With HSE06, we obtain for a-As16Sb10Te48.8Se25.2 (remark: a learned potential made the glass) a calculated gap without tail states of 1.315 eV.
Calculations on amorphous Si18Ge5Se50Te26.9 with HSE06 (remark: a learned potential made the glass) yield a calculated gap without tail states of 2.07 eV.
With HSE06, we obtain for a-Ge26Sb10As6Se33.6Te24.4 (remark: a learned potential made the glass) a calculated gap without tail states of 1.591 eV.